DFT results

According to PET-OMAD-S (machine-learned potential), As2Bi2Hf3Ta (space group #156) (same cell size and shape as Hf3ZrBi2As2) has a K0 of 103 GPa.

According to r²SCAN, O6Pb2TiZr (space group #8) has a K0 of 117 GPa. Measurements on PbZr0.5Ti0.5O3 (alloy) find a bulk modulus of 76 GPa (ceramic, sample possibly porous).

According to r²SCAN+U+rVV10, BiNi2O14Re2Ta (space group #143) has a K0 of 54 GPa.

According to GGA-PBEsol, MoNiPtTa (space group #47) has a K0 of 264 GPa.

At the r²SCAN level, Pt4Sb4TiZr2 (space group #121) shows a K0 of 127 GPa.

At the r²SCAN level, Mg4SSe3 (space group #160) shows a K0 of 52 GPa.

At the r²SCAN level, Al3Ga2NiY3 (space group #189) shows a K0 of 92 GPa.

At the r²SCAN+rVV10 level, C2H7N4O5PZn (space group P21/c) shows a K0 of 38 GPa.

According to PET-MAD-S 1.6 (machine-learned potential), Ba3Lu2O6 (space group I4/mmm) has a K0 of 90 GPa.

According to r²SCAN, Pd3Ru3Ta2 (space group #47) has a K0 of 265 GPa.

According to r²SCAN, F6InSc (space group #148) has a K0 of 13 GPa.

At the r²SCAN level, CoNi8 (space group #139) shows a K0 of 223 GPa.

At the r²SCAN level, Ti5Mn4 (space group P-3m1) shows a K0 of 78 GPa.

According to r²SCAN+rVV10, In4As3Se (space group I-42m) has a K0 of 50 GPa.

According to r²SCAN, C13PSi12 (space group #82) has a K0 of 230 GPa.

According to GGA-PBEsol, AlPt8 (space group #139) has a K0 of 273 GPa.

At the r²SCAN+rVV10 level, GaInTe (space group #156) shows a K0 of 36 GPa.

At the HSE level, ScLiGaAl (space group Pmmm) shows a K0 of 68 GPa.

According to GGA-PBEsol, HfNNb2 (space group #129) has a K0 of 210 GPa.

At the GGA-PBEsol level, rock-salt ZrN (space group Fm-3m) shows a K0 of 270 GPa. Experiment gives ZrN (Fm-3m) a bulk modulus of 248 GPa.

At the GGA-PBEsol level, PRhZr (space group #216) shows a K0 of 175 GPa.

According to r²SCAN, CsCl-type LaZn has a K0 of 50 GPa.

At the r²SCAN level, PtSbS (space group P213) shows a K0 of 109 GPa.

According to r²SCAN, B2CdCu2O6 (space group #14) has a K0 of 91 GPa.